Calculated properties

1. tetragonal Ag-Al compound Ag8Al in I4/mmm, (100) slab, thickness t = 12.8 Å: DFT (r2SCAN) surface energy 1.06 J/m2
2. HfTi2O in Cmmm: DFT (PBEsol) density of states within about 0.2 eV of the Fermi level 0.503 states/eV per atom, mean Fermi velocity 3.350 10⁵ m/s, shear modulus (Hill average) 100.8 GPa, Young's modulus (Hill average) 250.6 GPa, Poisson's ratio (Hill average) 0.243, longitudinal speed of sound in a polycrystal 5.900 km/s
3. rhombohedral strontium uranium sulfide Sr3US6 in R-3c: r²SCAN+rVV10 electron density of states mass 21 m_e, effective density of conduction states at 300 K 2.5e+21 per cm³, distance to the next conduction band 0.00 eV, hole mass 1.3 m_e, hole density of states mass 2.6 m_e, effective density of valence states at 300 K 1.1e+20 per cm³
4. monoclinic copper gold sulfide CuAuS4 in P2/c, at 600 kelvin: DFT (r2SCAN) frequency below which heat is carried in 100 nm grains (50%) 48 cm-1, frequency below which heat is carried in 100 nm grains (90%) 83 cm-1